Computed values

Pd2 Te1 Ti3 in I4/mmm was studied in DFT (r2SCAN), where its cell volume V (Z = 4) equals 478.8 Å³ and its volume per atom equals 19.95 Å³. Ag3BiSe4 in Pc was studied in DFT (r2SCAN), where its cell volume equals 450.3 Å³ and its number of atoms in the cell equals 16. Ni2In-type FeNiGe was studied in DFT (r2SCAN), where its cell volume (Z = 2) equals 72.78 Å³. Within DFT-PBE, LiNbB4 in Pmmm is found to have a unit-cell volume (Z = 1) of 53.22 Å³. Br6 Pd1 Sr1 in R$\bar{3}$m was studied in hybrid DFT (HSE06) (remark: doubtful: it relaxed to a cell whose proportions differ from the given one's by over 8%), where its unit cell volume (hexagonal axes, Z = 3) equals 921.8 Å³ and its volume per atom equals 38.41 Å³. rutile titanium(IV) oxide was studied in r2SCAN+D3(BJ), where its unit cell volume equals 61.90 Å³ and its number of atoms in the cell equals 6. Within DFT (r2SCAN), Cd1 Te2 Zn1 in P4/mmm is found to have a volume of the conventional unit cell of 104.1 Å³ and a number of formula units Z of 1. Within DFT (r2SCAN), HfTaNb in P3m1 is found to have a unit cell volume (Z = 1) of 58.12 Å³ and a volume per atom of 19.37 Å³. Cu4 Ge2 Ni5 Sb1 in P3m1 was studied in DFT-PBEsol (remark: doubtful: the cells may differ in a second way, such as a distortion that only some of them made, so their differences needn't come from the stated change), where its unit cell volume equals 146.3 Å³, its number of formula units Z equals 1 and its volume per atom equals 12.19 Å³. Al1 N2 S1 Ti4 in P$\bar{6}$m2 was studied in DFT (r2SCAN), where its conventional cell volume (8 atoms) equals 101.0 Å³. Within r2SCAN+rVV10, B4 Ba6 Ge3 N4 in Pm is found to have a unit cell volume of 816.3 Å³, a number of atoms in the cell of 34 and a volume per atom of 24.01 Å³. Cd1 Pt2 Zn1 in P4/mmm was studied in DFT-PBEsol, where its volume of the conventional unit cell equals 61.06 Å³, its number of formula units Z equals 1 and its volume per atom equals 15.26 Å³. Within DFT (r2SCAN), Ba8Pd2Ag in C2/m is found to have a volume of the conventional unit cell (Z = 2) of 1127 Å³. Within PET-OMat-S (machine-learned potential), In3 Li1 Pt2 in R3m is found to have a cell volume V (hexagonal axes) of 393.3 Å³, a number of atoms in the cell of 18 and a volume per atom of 21.85 Å³. Within DFT (r2SCAN), Ga1 Sc1 Zn2 in Cm is found to have a unit cell volume of 406.6 Å³, a number of atoms in the cell of 24 and a volume per atom of 16.94 Å³. Within PBE+D3(BJ), Al3 P2 Sb1 in Imm2 is found to have a volume of the conventional unit cell (12 atoms) of 276.5 Å³ and a volume per atom of 23.04 Å³.